| crystal | symmetry | functional | frequency of the lowest Γ-point optical mode (negative values denote imaginary frequencies) [cm^-1] |
|---|---|---|---|
| TiCr5 | C2/m | PET-OMat-S (machine-learned potential) | 201.4 |